Calculated properties

Compound; Symmetry; Case; Theory; Result
PtSc6Se2; P-62m; -; DFT (PBEsol); "density of states within about 0.2 eV of the Fermi energy 1.137 states/eV per atom; polycrystalline shear modulus in the Voigt-Reuss-Hill approximation 38.44 GPa; Young's modulus (Voigt–Reuss–Hill average) 100.6 GPa; c11 129.4 GPa; c12 80.36 GPa; c13 61.55 GPa"
Ta7Nb2Rh2; P-1; -; r2SCAN meta-GGA; "5d orbital population per Ta atom (occupied states) 4.0; occupied Ta 5d band center relative to the Fermi level -2.19 eV; 4d orbital population per Nb atom (occupied states) 4.4; occupied Nb 4d band center relative to the Fermi level -2.03 eV; 4d orbital population per Rh atom (occupied states) 8.1; occupied Rh 4d band center relative to the Fermi level -3.37 eV"
AuScY2O; P4/mmm; -; r2SCAN meta-GGA; "ratio of absorption cross-section to particle volume for a small sphere suspended in water at wavelengths of 400 to 700 nm 23 μm²/μm³; ratio of absorption cross-section to particle volume for a small sphere suspended in water at wavelengths of 700 to 1350 nm 6.4 μm²/μm³"
ZnRu3V2; P4/mmm; -; r2SCAN meta-GGA; average interband contribution to Im(ε) in the 800–2500 nm range 36
Bi2Zr6Mg (10-10); P-62m; d_slab = 20.2 Å; HSE06 hybrid DFT; density of states within about 0.2 eV of the Fermi energy 0.612 states/eV per atom
Fe2BaGeSe6; P1; -; r2SCAN meta-GGA; mean atomic volume 26.5 Å^3/atom
Sc4Ge3; I-43d; -; r2SCAN meta-GGA; "modulus of the germanium nuclear quadrupole coupling e²Qq/h 27.0 MHz; highest Ge NQR frequency 4.50 MHz"
Sr2TiO4 (001) [I4/mmm]/LaSF (001) [P4/nmm]; -; -; r2SCAN+rVV10 with HSE06 band edges; "valence band lineup (Sr2TiO4 measured from LaSF) -0.661 eV; conduction band lineup (Sr2TiO4 measured from LaSF) 0.520 eV"